[HSE06] BaB2GeO6 (space group R-3), P substituting for O, 1 in 24: lattice constant a = 4.899 Å, lattice constant c = 17.71 Å, mean distance from the doped site to its nearest neighbour = 1.885 Å, change in volume per atom = 3.916 %
[r2SCAN] BPd6Sr2Zn (space group R-3m): bulk modulus = 98 GPa
[r2SCAN] Rb2Sc2P2S (space group I4/mmm): formation energy = -1.2 eV per atom
[PET-MAD-S 1.6 (machine-learned potential)] 3R-copper aluminum oxide, (11-20) biaxial strain, ε = -3%: energy relative to the unstrained cell = 28.93 meV/atom, mean in-plane stress, positive in tension = -16.48 GPa
[r2SCAN+U] CoO5Zn4 (space group P3m1): formation energy = -1.6 eV per atom
[r2SCAN with HSE06 band edges] YBS3O12 (space group C2/c), interstitial H, in the growth that favours it most: formation energy with Fermi level in mid gap = 1.64 eV
[HSE06] Mg3O8V2Zn (space group R-3m), under uniaxial strain of -2.4% in the [0001] direction: magnetic moment = 0.1 μB per atom
[r2SCAN+rVV10] Bi2SnY4 (space group I-42d): volume = 29 Å³ per atom
[r2SCAN] MgPd4Sb2 (space group P4/mmm): field gradient Vzz (Mg) = -0.11 ×10²¹ V/m², field gradient's asymmetry (Mg) = 0.00, quadrupole coupling size (Mg) = 0.511 MHz, highest NQR line (Mg) = 0.153 MHz, field gradient Vzz (Pd) = -0.42 ×10²¹ V/m², field gradient's asymmetry (Pd) = 0.46
[r2SCAN] Sr4ZnGa3 (space group Pmm2): field gradient Vzz (Zn) = -7.31 ×10²¹ V/m², field gradient's asymmetry (Zn) = 0.03, quadrupole coupling size (Zn) = 21.5 MHz, highest NQR line (Zn) = 6.46 MHz
[r2SCAN+U+rVV10] MnAl2Br2Cl6 (space group C2/m): electron density of states mass = 13 m_e, effective density of conduction states at 300 K = 1.2e+21 per cm³, distance to the next conduction band of its spin = 0.11 eV, hole mass = 30 m_e, hole density of states mass = 13 m_e, effective density of valence states at 300 K = 1.2e+21 per cm³
[rVV10] MnS5F (space group P1), sheet, 2 layers: cleavage energy = 0.4 J/m²
[r2SCAN] ordered Hf0.5Ti0.5O2 (space group P1) (remark: signs depend on the cell's orientation): second-harmonic coefficient (d16) = -0.38 pm/V, second-harmonic coefficient (d31) = 0.11 pm/V, second-harmonic coefficient (d14) = -0.04 pm/V, second-harmonic coefficient (d32) = 0.02 pm/V
[r2SCAN] CdGdRh4 (space group F-43m): site moments (Gd) = 7.08 μB, site moments (Rh) = -0.07 μB
[HSE06 with spin–orbit coupling] BaS2Zn (space group Pnma), CB electrons: highest power factor over relaxation time (300 K) = 3.0 ×10¹⁰ W/(m K² s), highest power factor over relaxation time (600 K) = 11 ×10¹⁰ W/(m K² s), highest power factor over relaxation time (900 K) = 23 ×10¹⁰ W/(m K² s)
[r2SCAN+rVV10] orthorhombic YGe3(001)/InSe(0001) [P-6m2] interface (remark: this method failed a lab check: work of separation): work of separation = 0.45 J/m²